Crystal & Symmetry & System & Theory & Remark & Result \\
\hline
Ca3SiBr2 & C2/m & - & diffusion Monte Carlo on cohesion (with LDA's fixed nodes) & - & diffusion Monte Carlo cohesive energy 3.51 eV per atom \\
In2S3 & R-3c & (10-11) surface, ending in S over In, from the bulk band edges & r2SCAN & - & surface electron affinity 5.85 eV \\
LaScAs2 & R-3m & - & r2SCAN & - & interband part of Im ε(ω) at a photon energy of 0.5 eV 0.96; interband part of Im ε(ω) at a photon energy of 0.75 eV 5.6; interband part of Im ε(ω) at a photon energy of 1 eV 10; interband part of Im ε(ω) at a photon energy of 1.25 eV 13; interband part of Im ε(ω) at a photon energy of 1.5 eV 13; interband part of Im ε(ω) at a photon energy of 2 eV 10 \\
C4H14Br2CoN2O6 & P21/c & constrained to the C4H14Cl2CoN2O6 lattice & r2SCAN & doubtful & reciprocal of the direction-averaged inverse hole effective mass 6.843 m0 \\
HfTi2O6 & C2/m & - & r2SCAN+DMFT at 600 K, paramagnetic & - & maximum DMFT instantaneous local moment √⟨m_z²⟩ 1.14 μ_B; maximum single-axis long-lived local moment of the paramagnetic phase from DMFT 0.00 μ_B \\
Y3RhPt2InSn2 & Amm2 & - & r2SCAN & - & D(EF) with spin-orbit interaction 0.45 per eV per atom \\
PbCdSn2Te4 & P2/m & -2.4% strain along [001], no Poisson relaxation & PET-OMat-S (machine-learned potential) & without LO-TO splitting & highest optical phonon frequency at Γ 115 cm^-1 \\
Mg4In3Ga2 & C2/m & - & r2SCAN & - & In 5s partial density of states at the Fermi level per eV per In atom 0.092; In 5p partial density of states at the Fermi level per eV per In atom 0.36; Ga 4s partial density of states at the Fermi level per eV per Ga atom 0.080; Ga 4p partial density of states at the Fermi level per eV per Ga atom 0.33 \\
TbPtP & P-6m2 & - & r2SCAN & - & resistivity × MFP, worst axis 19.5 ×10⁻¹⁶ Ω m² \\
La3CI5 & P-1 & - & r2SCAN+rVV10 & - & E above hull 2 meV atom⁻¹; atomisation energy per atom 4.60 eV per atom; mass per unit volume 5.22 g/cm³; spin-orbit-corrected formation energy per atom -1.518 eV per atom \\
(111)-oriented LaV3O9 surface & P21/m & terminated by half a plane of O, with half a plane of O, half a plane of O and O beneath, from the bulk band edges & r2SCAN & - & surface ionisation energy 8.31 eV \\
PdAuTeO6 & C2/c & - & r2SCAN & - & absolute value of the spin moment μS at the Au site (SOC included) 0.34 μ_B \\
Mg2ZnN2 & I4/mmm & substitutional Al on the Zn site & r2SCAN with HSE06 band edges & - & zero-phonon line for hole capture in charge state 0 0.89 eV; crossing-point barrier for nonradiative multiphonon hole capture by the center in charge state 0 0.05 eV \\
Rb3Mn2I2Br5 & I4/mmm & - & r2SCAN+U+rVV10 & - & total magnetic moment per atom 0.00 Bohr magnetons per atom \\
(NH4)2S & Fm-3m & - & r2SCAN+rVV10 & - & me* 0.41 m0 \\
RhBiS & P213 & - & r2SCAN+SOC & - & volume 19.7 Å^3/atom \\
(103)-oriented Fe2Al3 surface & I4/mmm & terminated by half a plane of Al, with Fe beneath & r2SCAN & - & E_vac − EF 4.28 eV \\
beta-calcium nitride & - & Ca self-interstitial, in the growth regime where the defect forms most readily & r2SCAN with HSE06 band edges & further charges may be stable & E_f(q = +1, EF = E_VBM) 1.33 eV; E_f(q = 0, EF = E_VBM) 3.02 eV \\
TiV2B6 & P6/mmm & - & r2SCAN & - & unscreened Drude plasma frequency ħω_p 5.42 eV; unscreened plasma energy (minimum over polarisation directions) 5.19 eV; lowest volume plasmon energy Ep 11.55 eV; solar energy absorption of an opaque layer 40 %; visible light transmission (VLT) through a 10 nm film 24 %; energy width ΔE of the hyperbolic window 0.00 eV \\
WSe3 & Pm-3m & +2.4% biaxial strain in the (001) plane, other dimensions held & r2SCAN & doubtful & wavenumber of the lowest-lying optical phonon at the Brillouin zone centre (negative if imaginary) -104.7 cm^-1 \\
(010)-oriented Sr2VO4Cl surface & Pbcm & Sr-terminated, with 2 O beneath, from the bulk band edges & r2SCAN & - & surface electron affinity 2.20 eV \\
Sr2InRhO6 & P21/c & - & r2SCAN & - & magnitude of the In quadrupole coupling constant 105 MHz; highest-frequency In NQR line 17.4 MHz; Rh-site Vzz 15.2 ×10²¹ V/m²; Rh quadrupolar asymmetry parameter ηQ 0.22 \\
V2SeS3 & Pm & - & r2SCAN+rVV10 & - & single-crystal elastic constant C46 -6.0 GPa \\
anti-K2NiF4-type Ca4Bi2O & - & - & PBEsol & - & wavenumber of the lowest-lying optical phonon at the Brillouin zone centre (negative if imaginary) 59.63 cm^-1 \\